First-principles data

Calculations on TiV₄O₆ (titanium vanadium oxide) (P3̄1m, #162) with r²SCAN+U yield a volume of the unit cell of 111.9 Å³ and a number of atoms in the cell of 11.

With DFT-PBEsol, we obtain for Pb₂TiHfO₆ (lead titanium hafnium oxide) (Amm2, #38) a volume of the unit cell of 264.6 Å³ and a number of formula units Z of 2.

Calculations on PbMnZnF6 (P312) with MACE-MPA-0 (machine-learned potential) yield a volume of the unit cell (9 atoms) of 143.3 Å³.

Calculations on RuKCs₂OF₅ (I4mm, #107) with DFT-r2SCAN yield a volume of the unit cell (Z = 2) of 375.6 Å³.

Calculations on CeZr₅N₈ (cerium zirconium nitride) (Pmn2₁, #31) with DFT-r2SCAN yield a volume of the unit cell (28 atoms) of 363.4 Å³ and a volume per atom of 12.98 Å³.

With MACE-MPA-0 (machine-learned potential), we obtain for GaAlCu₂SSe₃ (P1, #1) a volume of the unit cell of 172.5 Å³ and a number of atoms in the cell of 8.

With DFT (LDA), we obtain for Si4Ge3Sn (Pmm2) a volume of the unit cell (8 atoms) of 177.2 Å³.

Calculations on PtNb₂S₆ (platinum niobium sulfide) (C2/m, #12) with r²SCAN+D3(BJ) yield a volume of the unit cell (18 atoms) of 350.5 Å³.

With DFT-PBEsol, we obtain for intermetallic MgPb (P6₃/mmc, #194) a volume of the unit cell of 109.8 Å³, a number of formula units Z of 2 and a volume per atom of 27.46 Å³.

With r²SCAN+rVV10, we obtain for PmTl₃Sb₂S₆ (C2/m, #12) a volume of the unit cell (24 atoms) of 625.4 Å³.

With rVV10, we obtain for intermetallic FePt₃ (P4/mmm, #123) a volume of the unit cell of 61.23 Å³ and a number of formula units Z of 1.

Calculations on intermetallic Y₃Pd₂Cu (P4/mmm, #123) with DFT-r2SCAN yield a volume of the unit cell of 127.3 Å³ and a number of atoms in the cell of 6.

With DFT-PBEsol, we obtain for ordered Ta₀.₅Nb₀.₅C (R3̄m, #166) a volume of the unit cell (hexagonal axes) of 263.2 Å³ and a number of atoms in the cell of 24.

With DFT-r2SCAN, we obtain for Ag₃ClF₂ (Pmmn, #59) a volume of the unit cell (12 atoms) of 199.7 Å³ and a volume per atom of 16.64 Å³.

With DFT-r2SCAN, we obtain for Li2CdSnS3Se (Cm) a volume of the unit cell (Z = 2) of 375.9 Å³.

Calculations on CuMgInTe3 (Cm) with DFT-r2SCAN yield a volume of the unit cell of 378.1 Å³ and a number of formula units Z of 2.

Calculations on Ga₃Al₄As₇ (gallium aluminum arsenide) (I4̄m2, #119) with DFT-r2SCAN yield a volume of the unit cell of 639.3 Å³ and a number of formula units Z of 2.

With DFT-HSE06, we obtain for GeO₂ (Ima2, #46) a volume of the unit cell of 474.3 Å³ and a number of atoms in the cell of 24.

With PET-MAD-S 1.6 (machine-learned potential), we obtain for LaRuSi3 (I4mm) a volume of the unit cell (Z = 2) of 180.2 Å³ and a volume per atom of 18.02 Å³.

Calculations on GaInPSb (P222₁, #17) with DFT-r2SCAN yield a volume of the unit cell of 217.6 Å³ and a number of formula units Z of 2.

With MACE-MPA-0 (machine-learned potential), we obtain for RhCuTe4 (P2/m) a volume of the unit cell of 155.4 Å³ and a number of atoms in the cell of 6.

Calculations on intermetallic PtNi₂Cu₅ (I4/mmm, #139) with DFT-PBEsol yield a volume of the unit cell (Z = 2) of 185.1 Å³ and a volume per atom of 11.57 Å³.

Calculations on BeMg6Te7 (R3) with r²SCAN-L yield a volume of the unit cell (hexagonal axes, Z = 3) of 1322 Å³.

Calculations on Pt2Cu (R-3m) with PET-OMAD-S (machine-learned potential) yield a volume of the unit cell (hexagonal axes) of 125.6 Å³, a number of formula units Z of 3 and a volume per atom of 13.96 Å³.

With DFT-r2SCAN, we obtain for Ba2PI (R-3m) a volume of the unit cell (hexagonal axes, Z = 3) of 489.7 Å³.

Calculations on KSmSe₂ (potassium samarium selenide) (R3̄m, #166) with DFT-r2SCAN yield a volume of the unit cell (hexagonal axes, 12 atoms) of 369.1 Å³.

With DFT-r2SCAN, we obtain for NbK₄Se₄F (P4̄3m, #215) a volume of the unit cell of 329.1 Å³, a number of atoms in the cell of 10 and a volume per atom of 32.91 Å³.

Calculations on beta-Sc with DFT-r2SCAN yield a volume of the unit cell (2 atoms) of 50.26 Å³.

With DFT-r2SCAN, we obtain for LaRhF₆ (lanthanum rhodium fluoride) (R3̄, #148) a volume of the unit cell (hexagonal axes, Z = 3) of 372.3 Å³.

With optB88-vdW, we obtain for rock-salt SrO (Fm-3m) a volume of the unit cell of 137.8 Å³, a number of formula units Z of 4 and a volume per atom of 17.22 Å³.

Calculations on intermetallic Ti₃Zn₂In (Cmmm, #65) with DFT-PBEsol yield a volume of the unit cell of 192.4 Å³, a number of formula units Z of 2 and a volume per atom of 16.04 Å³.

With PET-OMat-S (machine-learned potential), we obtain for intermetallic Mg₅Sn₃ (P4/mmm, #123) a volume of the unit cell of 192.4 Å³ and a number of formula units Z of 1.